Compound  Space group  Theory  D(EF) [per eV per atom]
Co5P2Y  #71  DFT-r2SCAN  0.53
BaMgAu4In2  R-3m  DFT-r2SCAN  0.44